{"formula": "In4GeSb2Se", "sg": "Fmm2, no. 42", "xc": "r²SCAN+D3(BJ)-ATM", "unit cell volume [Å³]": 1026, "number of formula units Z": 4}
{"formula": "La2GaSe", "sg": "R-3m, no. 166", "xc": "MACE-MPA-0 (machine-learned potential)", "cell volume (hexagonal axes, 12 atoms) [Å³]": 358.9}
{"formula": "RbNaNi2Rh2AlSi3", "sg": "P4mm", "xc": "r²SCAN+rVV10", "unit cell volume (Z = 1) [Å³]": 181.0}
{"formula": "Mn3Ge5As6", "sg": "I-4", "xc": "GGA-PBE", "cell volume V (Z = 4) [Å³]": 1155}
{"formula": "Sc2VAsO8", "sg": "I-4m2, no. 119", "xc": "r²SCAN", "unit-cell volume [Å³]": 281.4, "number of formula units Z": 2}
{"formula": "VS2", "sg": "Pa-3", "xc": "r²SCAN+D3(BJ)", "unit cell volume (Z = 4) [Å³]": 201.5}
{"formula": "Ag2CoSn", "sg": "Pm, no. 6", "xc": "GGA-PBEsol", "unit cell volume [Å³]": 131.0, "number of formula units Z": 2}
{"formula": "CsCuZnS2", "sg": "Cmme, no. 67", "xc": "r²SCAN+rVV10", "unit cell volume [Å³]": 480.4, "number of atoms in the cell": 20}
{"formula": "Mg3Pd6Ag2Au", "sg": "C2/m, no. 12", "xc": "HSE", "volume of the unit cell (Z = 2) [Å³]": 383.5, "volume per atom [Å³]": 15.98}
{"formula": "ZnPSe2S", "sg": "P-1, no. 2", "xc": "rVV10", "unit cell volume [Å³]": 225.7, "number of atoms in the cell": 10}
{"formula": "CsClF6", "sg": "R-3, no. 148", "xc": "PBE0-1/3", "cell volume (hexagonal axes, 24 atoms) [Å³]": 432.9}
{"formula": "Cs2Y2MgZnSe6", "sg": "Amm2, no. 38", "xc": "r²SCAN", "cell volume V [Å³]": 749.2, "number of atoms in the cell": 24}